Simulation summary

crystal & space group & method & result \\
\hline
NiCr3O6 & R-3 & r2SCAN+U & calculated smallest direct gap 0.31 eV \\
trigonal SiO$_2$(10$\bar{1}$0)/orthorhombic YFeO$_3$(110) & - & r2SCAN+rVV10 & minimum distance across the interface d$_{min}$ 1.66 angstrom \\